{"compound": "YGG (Y3Ga5O12)", "method": "DFT-r2SCAN", "directionally averaged high-frequency permittivity": 3.84, "measured": "electronic permittivity 3.72 (garnet)"}
{"compound": "ordered Sr0.5Ca0.5PbTe0.5S1.5", "space_group": "Pm, No. 6", "method": "DFT-PBEsol", "remark": "without LO-TO splitting", "highest-frequency Γ mode without LO–TO splitting [1/cm]": 223}
{"compound": "MnZrO3", "space_group": "R-3", "method": "r²SCAN+U", "net spin moment [μB/atom]": 0.00}
{"compound": "Th2O(PO4)2", "space_group": "Cmce", "system": "C on O's site, site 16g at 0.17 0.18 0.42", "method": "r²SCAN with HSE06 band edges", "remark": "further charges may be stable", "no. of unpaired e⁻ (charge +4)": 0.00, "no. of unpaired e⁻ (charge +2)": 0.00, "no. of unpaired e⁻ (charge +1)": 1, "no. of unpaired e⁻ (charge 0)": 2, "no. of unpaired e⁻ (charge -1)": 1, "no. of unpaired e⁻ (charge -2)": 0.00}
{"compound": "Ag2CuZnF6", "space_group": "P21/c, No. 14", "method": "r²SCAN and HSE06", "largest ω_LO among the polar modes [1/cm]": 531}
{"compound": "RbAuCl4", "space_group": "C2/c", "system": "at 300 K", "method": "r²SCAN+rVV10", "phonon thermal conductivity [W m-1 K-1]": 0.46, "κ_lat without phonon-isotope scattering [W m-1 K-1]": 0.46, "lattice contribution to the thermal conductivity with 100 nm grains [W m-1 K-1]": 0.42, "lattice thermal diffusivity α_L [mm²/s]": 0.33, "heat capacity at constant volume (C_v) [MJ/(m³ K)]": 1.38, "heat-capacity-weighted anharmonic linewidth-to-frequency ratio in percent": 6.8}
{"compound": "LiTl2Rh3F12", "space_group": "R-3m, No. 166", "method": "DFT-r2SCAN", "E_form [eV per atom]": -2.01}
{"compound": "ZrFeRh4Zn2", "space_group": "P4/mmm, No. 123", "method": "DFT-r2SCAN", "E_form [eV per atom]": -0.63}
{"compound": "CuNbF6", "space_group": "Fm-3m", "method": "DFT-r2SCAN", "per-atom electron population of the occupied Cu(3d) states": 9.8, "barycentre of the filled part of the Cu 3d band referenced to the valence band edge E_v [eV]": -0.45, "per-atom electron population of the occupied Nb(4d) states": 2.2, "barycentre of the filled part of the Nb 4d band referenced to the valence band edge E_v [eV]": -8.14, "per-atom electron population of the occupied F(2p) states": 5.5, "barycentre of the filled part of the F 2p band referenced to the valence band edge E_v [eV]": -6.83}
{"compound": "Ta7In", "space_group": "Cmmm, No. 65", "system": "at 3 GPa", "method": "GAM", "atomic volume [Å³ per atom]": 18.4}
{"compound": "Mn2Rh6B", "space_group": "Fm-3m, No. 225", "method": "DFT-r2SCAN", "ε_2^inter(0.5 eV)": 166, "ε_2^inter(0.75 eV)": 92, "ε_2^inter(1 eV)": 64, "ε_2^inter(1.25 eV)": 39, "ε_2^inter(1.5 eV)": 28, "ε_2^inter(2 eV)": 18}
{"compound": "TiRuO4", "space_group": "P21/c, No. 14", "method": "r²SCAN+U", "atomic volume [Å³ per atom]": 10.6}
{"compound": "Mn2ZrF8·6H2O", "space_group": "C2/c, No. 15", "method": "r²SCAN+U+rVV10 and HSE06", "largest ω_LO among the polar modes [1/cm]": 3508}
{"compound": "RbLi2SbSe4", "space_group": "I-42m, No. 121", "system": "Kr_{i}^0, 64-atom cell", "method": "B3LYP+SOC", "theoretical largest energy gap near the Fermi level [eV]": 2.603, "theoretical energy gap between occupied and unoccupied states [eV]": 2.603}
{"compound": "Dy2Te5O13", "space_group": "P-1, No. 2", "method": "r²SCAN+rVV10", "electron band mass [m_e]": 1.30}
{"compound": "ordered Mg0.8Cd0.2S (10-10) surface", "space_group": "P3m1, No. 156", "system": "Mg5S5-terminated, with Mg3Cd2S5 beneath, from the bulk band edges", "method": "DFT-HSE06", "surface electron affinity (EA) [eV]": 3.43}